{"formula": "orthorhombic Zr4Cu3Ga", "sg": "Pmm2, orthorhombic", "xc": "r²SCAN", "bulk modulus [GPa]": 123}
{"formula": "rhombohedral Ta2V3Si", "sg": "R-3m, rhombohedral", "xc": "r²SCAN", "bulk modulus [GPa]": 207}
{"formula": "orthorhombic NdNiGa4", "sg": "Cmcm, orthorhombic", "xc": "r²SCAN", "bulk modulus [GPa]": 91}
{"formula": "monoclinic VS4", "xc": "r²SCAN", "bulk modulus [GPa]": 14}
{"formula": "monoclinic Ti5Ta5Mo2", "sg": "C2/m, monoclinic", "xc": "r²SCAN", "bulk modulus [GPa]": 168}
{"formula": "orthorhombic Zr3Zn2Ga", "sg": "Cmmm, orthorhombic", "xc": "r²SCAN", "bulk modulus [GPa]": 111}
{"formula": "tetragonal V6Ga2H", "sg": "P-4m2, tetragonal", "xc": "r²SCAN", "bulk modulus [GPa]": 130}
{"formula": "tetragonal Sr5Si2Sb", "sg": "I4/mcm, tetragonal", "xc": "r²SCAN", "bulk modulus [GPa]": 36}
{"formula": "tetragonal ScHfZn", "sg": "I4mm, tetragonal", "xc": "r²SCAN", "bulk modulus [GPa]": 91}
{"formula": "cubic Sr", "sg": "Im-3m, cubic", "xc": "GGA-PBEsol", "bulk modulus [GPa]": 13, "measured": "Sr (fcc, Fm-3m): bulk modulus 11.8 GPa (293 K, adiabatic)"}
{"formula": "C10H16CoO10", "sg": "P-1", "xc": "r2SCAN+U+rVV10", "bulk modulus [GPa]": 24}
{"formula": "monoclinic Li2YScSe4", "sg": "P2/m, monoclinic", "xc": "SevenNet-0 (machine-learned potential)", "bulk modulus [GPa]": 45}